Simulation summary

formula; symmetry; functional; magnetic hardness parameter κ; upper bound on (BH)_max [kJ/m³]; spin-only magnetisation [T]
Ca2Fe2Ni15; R-3m; r2SCAN + SOC; 0.81; 107; 0.73